First-principles data

When Ti₄GaSnN₂ (P6̄m2) is calculated with r²SCAN, the real part ε1 of the complex permittivity for 633 nm light is 3.9 and the ε″(633 nm) is 23.

When NbPt₁₂Al₃ (P4/mmm) is calculated with r²SCAN, the real part ε1 of the complex permittivity for 633 nm light is 12 and the ε″(633 nm) is 36.